{"formula": "θ-alumina", "xc": "r2SCAN", "electronic permittivity": 2.97, "lowest optical vibration at Γ [cm⁻¹]": 198, "highest vibration at Γ, with the longitudinal shift [cm⁻¹]": 961, "mean frequency of the polar vibrations [cm⁻¹]": 427, "experiment": "Al2O3 (R-3c): electronic permittivity 3.1 (single crystal, 300 K)"}
{"formula": "Rb₂CoI₄", "sg": "P2₁/m, No. 11", "xc": "HSE06", "electronic permittivity": 3.24, "refractive index": 1.80, "birefringence": 0.026, "reflectance below the gap": 0.082, "electronic polarisability [Å³ per formula unit]": 30.1}
{"formula": "K₃ScSi₂O₇", "sg": "P6₃/mmc, No. 194", "xc": "HSE06", "electronic permittivity": 2.66, "refractive index": 1.63, "birefringence": 0.017, "reflectance below the gap": 0.057, "electronic polarisability [Å³ per formula unit]": 15.9}
{"formula": "SrCaMgP₂", "sg": "Cmc2₁, No. 36", "xc": "r2SCAN and r2SCAN+rVV10", "electronic permittivity": 7.09, "ionic permittivity": 7.48, "refractive index": 2.66, "birefringence": 0.021, "reflectance below the gap": 0.206, "electronic polarisability [Å³ per formula unit]": 19.7}
{"formula": "Rb₄CdCl₆", "sg": "R3̄c, No. 167", "xc": "r2SCAN and r2SCAN+rVV10", "electronic permittivity": 2.56, "ionic permittivity": 2.92, "refractive index": 1.60, "birefringence": 0.005, "reflectance below the gap": 0.053, "electronic polarisability [Å³ per formula unit]": 27.7, "experiment": "refractive index 1.58 (at 589 nm)"}
{"formula": "SrLaMgRuO₆", "sg": "Pc, No. 7", "xc": "r2SCAN and HSE06", "electronic permittivity": 4.87, "ionic permittivity": 16.6, "refractive index": 2.21, "birefringence": 0.023, "reflectance below the gap": 0.141, "electronic polarisability [Å³ per formula unit]": 16.5}
{"formula": "perovskite TmVO₃", "xc": "r2SCAN+U and HSE06", "electronic permittivity": 4.64, "ionic permittivity": 13.7, "refractive index": 2.15, "birefringence": 0.067, "reflectance below the gap": 0.134, "electronic polarisability [Å³ per formula unit]": 7.12}
{"formula": "orthorhombic calcium silicon nitride", "xc": "r2SCAN", "electronic permittivity": 4.62, "ionic permittivity": 10.1, "refractive index": 2.15, "birefringence": 0.016, "reflectance below the gap": 0.133, "electronic polarisability [Å³ per formula unit]": 6.30}
{"formula": "Ba₃Sr₂CaS₆", "sg": "C2/m, No. 12", "xc": "r2SCAN and r2SCAN+rVV10", "electronic permittivity": 4.46, "ionic permittivity": 7.38, "refractive index": 2.11, "birefringence": 0.008, "reflectance below the gap": 0.128, "electronic polarisability [Å³ per formula unit]": 44.6}
{"formula": "CaPtP₂O₇", "sg": "Imma, No. 74", "xc": "r2SCAN", "electronic permittivity": 3.55, "ionic permittivity": 5.80, "refractive index": 1.89, "birefringence": 0.282, "reflectance below the gap": 0.094, "electronic polarisability [Å³ per formula unit]": 15.3}
{"formula": "chalcopyrite lithium gallium telluride", "xc": "HSE06+D3", "electronic permittivity": 6.56, "lowest optical vibration at Γ [cm⁻¹]": 48, "highest vibration at Γ, with the longitudinal shift [cm⁻¹]": 380}